At the MACE-MPA-0 (machine-learned potential) level, B₅P₂AsSb₂ [#1] (P1 site ordering, fraction of unlike pairs = 44%) shows a relative energy E_rel (reference: C2 ordering) of 3.471 meV per atom.